Computed values

Ba24Mn7AlO40 (barium manganese aluminum oxide) (I-4m2, #119)
functional: r2SCAN+U
remark: the magnetic order is undecided
net magnetic moment: 4.00 μB per formula unit

K4LiSn2N3 (P21)
functional: r2SCAN meta-GGA
net magnetic moment: 0.00 μB per formula unit

intermetallic Lu6YOs3 (P4/mmm, #123)
functional: r2SCAN meta-GGA
net magnetic moment: 0.00 μB per formula unit

Sr3WN3 (strontium tungsten nitride) (Cmcm, #63)
functional: r2SCAN meta-GGA
net magnetic moment: 0.6 μB per formula unit

B2 HfRh
functional: GGA-PBE
net magnetic moment: 0.00 μB per formula unit

orthorhombic EuF3
functional: vdW-DF-cx
net magnetic moment: 6.0 μB per formula unit

MnFe8Ni3 (Pmmm)
functional: DFT-LDA
remark: another spin order may be lower
net magnetic moment: 23.63 μB per formula unit

LaFe2Ge (lanthanum iron germanide) (R-3m, #166)
functional: GGA-PBEsol
remark: doubtful: it relaxed to a cell whose proportions differ from the given one's by over 8%; another spin order may be lower
net magnetic moment: 2.51 μB per formula unit

FeGa2S5 (P21)
functional: r2SCAN+rVV10
net magnetic moment: 0.00 μB per formula unit

Ta5Mo2C5 (I4/mmm)
functional: r2SCAN meta-GGA
net magnetic moment: 0.00 μB per formula unit

Mn3AuN (P-4m2)
functional: HSE06 hybrid DFT
net magnetic moment: 0.00 μB per formula unit

Ba3Pt2Te (barium platinum telluride) (P63/mmc, #194)
functional: r2SCAN+rVV10
net magnetic moment: 0.00 μB per formula unit

SrPd7ClF15 (R3, #146)
functional: r2SCAN0
net magnetic moment: 2.00 μB per formula unit

CdBe3Te4 (cadmium beryllium telluride) (I-42m, #121)
functional: HSE06 hybrid DFT
net magnetic moment: 0.00 μB per formula unit

RbBe2F5 (rubidium beryllium fluoride) (P321, #150)
functional: r2SCAN meta-GGA
net magnetic moment: 0.00 μB per formula unit

intermetallic PtMn3 (Pm-3m, #221)
functional: SCAN
remark: not the ground state
net magnetic moment: 9.68 μB per formula unit